Calculated properties

DFT-r2SCAN run on Al₁₁Cu₅Li₁₆ (P4̄m2) finished: transparency bandwidth above the lowest plasmon energy = 0.00 eV, hyperbolic bandwidth = 0.00 eV, C*ab = 37, L* value = 65, a* value = 36, CIE b* = -9
r2SCAN+rVV10 run on ThGeTe (I4/mmm) finished: transparency bandwidth above the lowest plasmon energy = 0.00 eV, hyperbolic bandwidth = 0.64 eV, C*ab = 9, L* value = 68.8, a* value = -2, CIE b* = -9